Calculations on LaYAl2O6 (Pmma) (Pmma order with 67% unlike pairs) with DFT (LDA) (remark: doubtful: it includes the strain energy of another functional's geometry) yield a configurational energy (Imm2 ordering taken as zero) of 4.693 meV atom⁻¹. With DFT (r2SCAN), we obtain for a (100)-oriented Ti3La6O5Se9 surface (C2/m, No. 12) (outermost layer Se, subsurface Se and La) a WF of 6.25 eV.